Task: estimate the r²SCAN+rVV10 result for hexagonal RbYTe$_{2}$ in P6$_{3}$/mmc.
Answer: lattice vibrational entropy at 50 K 32.8 J/(mol K), lattice vibrational entropy at 100 K 82.0 J/(mol K), lattice vibrational entropy at 200 K 144.4 J/(mol K), lattice vibrational entropy at 298 K 183.2 J/(mol K), lattice vibrational entropy at 600 K 252.0 J/(mol K) and lattice vibrational entropy at 1000 K 302.8 J/(mol K)

Q: What does r2SCAN meta-GGA give for Cu$_{3}$Sn with 6 of 30 Cu atoms replaced by Pt and 1 of 10 Sn atoms by Sb (remark: it fails the test of stability)?
A: The reaction volume change ΔV/V$_{0}$ (elements → compound) is -9.47 %, the formation enthalpy is -0.125 eV/atom and the formation energy relative to competing phases is 0.101 eV/atom.

Task: estimate the PBEsol+DMFT result for trigonal MoSn$_{2}$S$_{5}$Se in P3m1.
Answer: coefficient of the T-linear term in the electronic heat capacity 4.725 mJ/(mol K²)

Q: What does r2SCAN meta-GGA give for rhombohedral Sc$_{8}$C$_{3}$OSe$_{3}$ in R$\bar{3}$m?
A: The E$_{hull}$ is 50 meV per atom, the atomisation energy per atom is 5.88 eV/atom, the DOS at the Fermi level is 0.38 per eV per atom, the bare electronic specific heat coefficient γ is 13.7 mJ/(mol K²) and the crystal density is 4.33 g/cc.